[r2SCAN] CsPbGaCl6 in P312: cell volume = 318.3 Å³, number of formula units Z = 1
[r2SCAN] Ru3Zn in P21/m, no. 11: unit cell volume = 108.5 Å³, number of atoms in the cell = 8
[LDA] B12AsP in R3m: volume of the conventional unit cell (hexagonal axes) = 365.6 Å³, number of atoms in the cell = 42, volume per atom = 8.704 Å³
[rVV10] HfTi2S5Se in P3m1: volume of the conventional unit cell (Z = 1) = 190.6 Å³, volume per atom = 21.18 Å³
[PBEsol] Ca4Pd3PtIn2 in P1: unit-cell volume (10 atoms) = 222.6 Å³, volume per atom = 22.26 Å³
[mBEEF] Mg2HfPt3 in P4/mmm, no. 123: conventional cell volume = 96.82 Å³, number of atoms in the cell = 6
[r2SCAN] HfCuGa2 in P4/mmm: unit cell volume (Z = 1) = 62.48 Å³
[SevenNet-0 (machine-learned potential)] Y2TiIrSi2 in P-4m2, no. 115: conventional cell volume (6 atoms) = 117.0 Å³
[PBE] Nb2VPt in Ama2, no. 40: conventional cell volume = 261.9 Å³, number of atoms in the cell = 16
[SevenNet-0 (machine-learned potential)] cadmium diarsenide (CdAs2) in I4122, no. 98: volume of the conventional unit cell = 313.9 Å³, number of formula units Z = 4, volume per atom = 26.16 Å³
[PBE+D3(BJ)] HfTiMo2S4Te4 in P3m1, no. 156: conventional cell volume (12 atoms) = 261.1 Å³
[r2SCAN] BaSrCuGeSi2 in Fmmm: volume of the unit cell = 1173 Å³, number of formula units Z = 8
[r2SCAN+rVV10] Ca3S2Br2 in R-3m, no. 166: unit cell volume (hexagonal axes, Z = 3) = 557.1 Å³
[AM05] RbPSe6 in Pca21, no. 29: unit-cell volume (32 atoms) = 987.5 Å³
[PBEsol] Cs2MgPbAs2 in P-4m2, no. 115: conventional cell volume (Z = 1) = 202.5 Å³, volume per atom = 33.76 Å³
[HSE06] cadmium orthosilicate (Cd2SiO4) in Pnma, no. 62: unit cell volume = 439.3 Å³, number of formula units Z = 4, volume per atom = 15.69 Å³
[r2SCANh] LiGa2PS2 in Cmc21, no. 36: unit cell volume = 481.7 Å³, number of atoms in the cell = 24
[rev-vdW-DF2] 1T-molybdenum(IV) telluride: cell volume V (3 atoms) = 76.30 Å³
[PBEsol] Hf9Co11 in I4/m, no. 87: volume of the unit cell (Z = 2) = 578.6 Å³
[TPSS] BeCdPb2As4 in I-42m, no. 121: cell volume V (16 atoms) = 433.3 Å³
[r2SCAN] SrAu2InGa in P4/nmm, no. 129: cell volume V = 233.1 Å³, number of formula units Z = 2
[LDA] Li2MgIn in Fm-3m, no. 225: cell volume V (16 atoms) = 276.1 Å³, volume per atom = 17.26 Å³
[r2SCAN] ThAl4 in P6/mmm, no. 191: cell volume V (5 atoms) = 117.0 Å³, volume per atom = 23.40 Å³
[PBEsol] CaPb2Se3 in Immm, no. 71: unit cell volume = 331.1 Å³, number of atoms in the cell = 12